Simulation summary

compound  symmetry  theory  result
SrPdInGa₃  Cmcm  DFT-r2SCAN  volume of the unit cell (24 atoms) 502.3 Å³
ZrTiAs2TeSe  Imm2  DFT-r2SCAN  unit-cell volume 247.6 Å³; number of atoms in the cell 12